## Hf4In2BN in P-3m1
r2SCAN results
lightness in the CIE L*a*b* color space: 77
a*: -2
CIELAB b*: 4
chroma (C*ab): 4